Formula; Symmetry; Method; Remark; Result
W3VMn8; P3m1; r2SCAN; -; unit cell volume (Z = 1) 144.1 Å³
Fe2Si4Zr3; #12; r2SCAN; -; "unit cell volume 275.9 Å³; number of formula units Z 2"
CdHgS2; #65; r2SCAN; doubtful; "unit cell volume (16 atoms) 433.7 Å³; volume per atom 27.11 Å³"
AsNb2P; #187; r2SCAN; -; unit cell volume (4 atoms) 67.71 Å³
perovskite KMgF3; Pm-3m; PBEsol; -; "unit cell volume 63.41 Å³; number of atoms in the cell 5"
rock salt AlP; #225; GFN1-xTB (tight binding); -; unit cell volume (Z = 4) 138.9 Å³
CO2; #154; PBE; -; unit cell volume (9 atoms) 66.42 Å³
O2Ti; #137; WC; -; "unit cell volume 58.14 Å³; number of formula units Z 2"